[r2SCAN] Pd4Cu3Ge2 (C2/m): electrons per atom (filled shells, Ge 4p) = 2.9, band centre from the Fermi level (filled shells, Ge 4p) = -4.54 eV
[r2SCAN] Hf2AuZn2 (P4/mbm): interband ε2 (0.5 eV) = 50, interband ε2 (0.75 eV) = 29, interband ε2 (1 eV) = 24, interband ε2 (1.25 eV) = 22, interband ε2 (1.5 eV) = 20, interband ε2 (2 eV) = 19
[r2SCAN+rVV10] Fm-3m LaS(100) on P21/m Ir4Si5(001): work of separation = 1.86 J/m², shortest distance across = 2.79 Å, contact potential = -2.35 eV
[HSE06] ordered AgSn0.5Ge0.5Br3 (R3): calculated band gap = 2.56 eV